Computed values

compound  symmetry  functional  remark  result  measured
RbSnPS4  P21/m  DFT-HSE06  -  calculated least direct gap 2.45 eV; calculated band gap with spin-orbit coupling 2.40 eV; calculated least direct gap with spin-orbit coupling 2.42 eV  -
CrZn2Tl2Se4  C2/m  r²SCAN+rVV10  -  calculated least direct gap 1.14 eV; calculated band gap with spin-orbit coupling 0.81 eV  -
Bi3Sr6As  P21/c  DFT-HSE06  -  calculated least direct gap 0.82 eV; calculated band gap with spin-orbit coupling 0.51 eV; calculated least direct gap with spin-orbit coupling 0.51 eV  -
SmNaP2S6  P21/c  vdW-DF2  4f levels left out  calculated least direct gap 2.55 eV  -
ZnHgSe2  P-4m2  DFT-HSE06  -  calculated least direct gap 0.91 eV; calculated band gap with spin-orbit coupling 0.78 eV; calculated least direct gap with spin-orbit coupling 0.78 eV  -
Cs2MnCl5  I4mm  DFT-HSE06  -  calculated least direct gap 2.30 eV  -
TiCu3O4  Pnnm  r²SCAN+U  -  calculated least direct gap 1.51 eV  -
BiCsTeO6  P312  DFT-r2SCAN  -  calculated least direct gap 2.22 eV; calculated band gap with spin-orbit coupling 2.11 eV  -
Np3LiCs3Se8  R-3m  r²SCAN+rVV10  -  calculated least direct gap 0.97 eV; calculated band gap with spin-orbit coupling 0.88 eV  -
AlSnO3  P-31m  DFT-HSE06  -  calculated least direct gap 3.47 eV; calculated band gap with spin-orbit coupling 3.47 eV; calculated least direct gap with spin-orbit coupling 3.47 eV  -
Rb3CmF8  I4/mmm  DFT-HSE06  -  calculated least direct gap 1.17 eV; calculated band gap with spin-orbit coupling 1.17 eV  -
Cu2PbKBr6  P1  DFT-HSE06  -  calculated least direct gap 0.27 eV  -
IrCeH6  R-3m  DFT-HSE06  -  calculated least direct gap 3.72 eV  -
wurtzite-stannite HgCu2GeS4  -  DFT-r2SCAN  -  calculated least direct gap 0.36 eV; calculated band gap with spin-orbit coupling 0.34 eV  band gap = 1.6 eV (high-temperature orthorhombic)
NaHg2UCl6  Fm-3m  DFT-HSE06  -  calculated least direct gap 1.38 eV  -
SnLiNaO3  C2/m  DFT-HSE06  -  calculated least direct gap 4.88 eV; calculated band gap with spin-orbit coupling 4.77 eV; calculated least direct gap with spin-orbit coupling 4.88 eV  -